Simulation summary

compound & space group & case & theory & remark & result \\
\hline
manganese gold fluoride (MnAu$_{2}$F$_{8}$) & P$\bar{1}$, no. 2 & - & r2SCAN+U+rVV10 & - & energy above the convex hull 78 meV/atom; calculated density 6.49 g/cc; heat of formation with spin-orbit effects included -1.638 eV atom⁻¹ \\
titanium vanadium molybdenum carbide (Ti$_{2}$VMoC$_{4}$) & C2/m, no. 12 & - & rMS-RPBEl & doubtful: it includes the strain energy of another functional's geometry & E$_{f}$ -0.6 eV atom⁻¹ \\
calcium yttrium scandium oxide (CaYScO$_{4}$) & Pnma, no. 62 & - & DFT-r2SCAN & - & average volume per atom 13 Å^3/atom \\
GePBr & P6$_{3}$mc, no. 186 & under 3 GPa pressure & PBEsol+D3(BJ) & - & average volume per atom 20 Å^3/atom \\
MoPt$_{2}$Au intermetallic & P4/mmm, no. 123 & - & DFT-r2SCAN & - & wavelength of the dip in reflectivity 400 nm; minimum reflectance of the dip 56 % \\
CaGe$_{2}$VO$_{7}$ & C2, no. 5 & - & r2SCAN+U & - & incompressibility 139 GPa \\
lanthanum oxide (LaO$_{2}$) & P$\bar{1}$, no. 2 & T/K = 300 & DFT-r2SCAN & - & κ$_{L}$,a 3.6 W m⁻¹ K⁻¹; lattice thermal conductivity along the b axis 3.1 W m⁻¹ K⁻¹; lattice thermal conductivity along the c axis 3.2 W m⁻¹ K⁻¹ \\
Pt2ZnGa2 & P-3m1 & - & HISS & without LO-TO splitting & ω$_{max}$(Γ) 233 1/cm \\
ordered Mg$_{0.2}$Hg$_{0.4}$Cd$_{0.4}$Te & I$\bar{4}$m2, no. 119 & - & r2SCAN+rVV10 & - & rate of change of the band gap with pressure 66.1 meV/GPa; calculated hydrostatic deformation potential of the gap (dE_g/dlnV) -2.78 eV; calculated hydrostatic deformation potential of the lowest direct gap (dE/d ln V) -2.78 eV; B 42.0 GPa \\
strontium titanium oxide (Sr$_{6}$TiO$_{8}$) & Fm$\bar{3}$m, no. 225 & substitutional F on the O site (FO), 24e Wyckoff site, (x, y, z) = (0.2, 0, 0) & r2SCAN with HSE06 band edges & further charges may be stable; Its formation energy is below zero at every Fermi level, so either the crystal takes up this defect in bulk, or a competing phase that would limit it isn't listed & 300 K emission peak width (FWHM) for capture of a VBM hole by the 0 charge state 0.66 eV \\
zirconium copper silicide (Zr$_{2}$Cu$_{2}$Si$_{3}$) & Cmcm, no. 63 & - & DFT-r2SCAN & - & average interband ε₂ between 800 and 2500 nm 37 \\
4H-SiC & - & substitutional Ba on the C site (BaC), 2b site (1/3, 2/3, 0.44), under the growth conditions most favorable for the defect & r2SCAN with HSE06 band edges & further charges may be stable & ΔH$_{f}$ (E$_{F}$ = E$_{VBM}$ + E$_{g}$/2) 13.03 eV \\
thallium indium chloride (TlInCl$_{2}$) & P4/mmm, no. 123 & - & DFT-HSE06 & - & calculated bandgap energy 2.1 eV \\
LiGaCl4 & P21/c & electrons & r2SCAN+SOC & - & thermopower at 300 K for a doping level of 1e+18 cm⁻³ -450 uV/K; thermopower at 300 K for a doping level of 1e+19 cm⁻³ -256 uV/K; thermopower at 300 K for a doping level of 1e+20 cm⁻³ -96 uV/K; thermopower at 300 K for a doping level of 1e+21 cm⁻³ -24 uV/K \\
δ-WN & P-6m2 & - & DFT-r2SCAN & - & D(E$_{F}$) 0.49 per eV per atom \\
SrPd$_{2}$Sn$_{2}$ intermetallic & P2$_{1}$/m, no. 11 & - & DFT-r2SCAN & - & energy width ΔE of the hyperbolic window 0.00 eV; average interband ε₂ between 800 and 2500 nm 38 \\
BaCa2In6O12 & P-6 & - & DFT-r2SCAN & - & wavenumber of the most intense infrared band 350 1/cm; highest infrared intensity among the vibrational modes 3398 km/mol; sum of infrared (IR) band intensities 14217 km/mol; frequency of the highest polar LO mode 618 1/cm \\
TiMo$_{7}$ intermetallic & R$\bar{3}$m, no. 166 & - & DFT-r2SCAN & - & Ti-site V$_{zz}$ 0.92 ×10²¹ V/m²; EFG asymmetry parameter η at the Ti site 0.00; magnitude of the Ti quadrupole coupling constant 5.52 MHz; highest NQR transition frequency for Ti 1.18 MHz \\
vanadium tungsten silicide (VWSi$_{2}$) & Immm, no. 71 & - & DFT-r2SCAN & - & E$_{f}$ -0.2 eV atom⁻¹ \\
strontium americium titanium oxide (SrAm$_{2}$Ti$_{2}$O$_{7}$) & I4/mmm, no. 139 & - & r2SCAN+U & - & DOS at E$_{F}$ with SOC 0.35 per eV per atom \\
francium silver fluoride (FrAgF$_{5}$) & C2/m, no. 12 & - & OFR2 & - & electronic density of states near the Fermi level (within about 0.2 eV) 0.077 states/eV per atom \\
InPuSnBr6 & P-31c & - & r2SCAN+rVV10 & - & effective mass of holes in the a–b plane 1.0 mₑ; hole effective mass along [001] 1.3 mₑ \\
Sc2O2Te & I4/mmm & - & r2SCAN+SOC & The undoped crystal's own electrons and holes change the coefficient by 10 μV/K or more up to 10¹⁹ per cm³ at 600 K and up to 10²⁰ at 900 K, and the second set's often at heavier doping and lower temperature too. Those values hang on the gap, and on giving electrons and holes the same relaxation time. r2SCAN usually makes a gap too narrow. HSE06 gives these bands a gap of 0.55 eV & Seebeck coefficient S (undoped, DOS scattering, 300 K) 463 uV/K; Seebeck coefficient S (undoped, DOS scattering, 600 K) 270 uV/K; Seebeck coefficient S (undoped, DOS scattering, 900 K) 201 uV/K \\
Ba$_{3}$MgNb$_{2}$O$_{9}$ (0001) grown on ZnGa$_{2}$O$_{4}$ (111) & - & - & r2SCAN+rVV10 & - & work of separation 2.96 J/m2; minimum distance across the interface d$_{min}$ 1.93 Å; potential step due to the interface dipole -1.64 eV \\